| Formula | Space group | Method | Result |
|---|---|---|---|
| KRbSn2O3 | R-3m | HSE | volume of the unit cell (hexagonal axes, Z = 3) 474.1 Å³ |
| Al2Se2ClBr | Cm | HSE06+D3 | volume of the conventional unit cell (12 atoms) 356.3 Å³ |